DFT results

| Crystal | Symmetry | Theory | Remark | Result |
|---|---|---|---|---|
| PbTi2O6 | C2/m | B3LYP | - | total magnetic moment per formula unit 0.00 μB |
| AlVN2H | P-6m2 | SCAN | another spin order may be lower | total spin moment per formula unit 0.86 μB |
| ZnCd4Te5 | I-4 | r²SCAN+rVV10 | - | magnetic moment 0.00 μB per formula unit |
| Mn6Pb6O19 | R-3m | r²SCAN+U | - | magnetic moment 16.00 μB/formula unit |
| IrFeO4 | I4_1md | hybrid DFT (HSE06) | - | net moment 0.00 μB/formula unit |
| Mo2MnAgO8 | P2/c | PBE+U | another spin order may be lower | magnetic moment 4.00 μB/formula unit |
| Ce2NOCl | P3m1 | DFT-PBEsol | other calculations of this phase find no net moment | net magnetic moment 2.00 μB/formula unit |
| CdI2-type NiO2 | - | DFT (r2SCAN) | - | magnetic moment 0.00 μB/formula unit |
| TiTa2N3 | R-3m | DFT (r2SCAN) | - | magnetic moment 0.00 μB/formula unit |
| Fe9Nb2Zr | R-3m | DFT (r2SCAN) | - | net magnetic moment 18.56 μB per formula unit |
| Cu4AgYO8 | I-4 | DFT (r2SCAN) | - | magnetic moment 0.00 μB per formula unit |
| H6Si5O2F4 | P1 | r²SCAN+rVV10 | - | total magnetic moment per formula unit 0.00 μB |
| Ni12Yb2P7 | P-6 | r²SCAN+D4 | - | total magnetic moment per formula unit 0.00 μB |
| MnCdTe2 | Cmmm | DFT-PBE | - | total spin moment per formula unit 0.00 μB |
| Al2BaSb2O7 | R32 | DFT (r2SCAN) | - | total spin moment 0.00 μB/formula unit |
| Sr6Cr2Ge3MoO18 | P-3m1 | DFT (r2SCAN) | - | magnetic moment per formula unit 0.00 μB |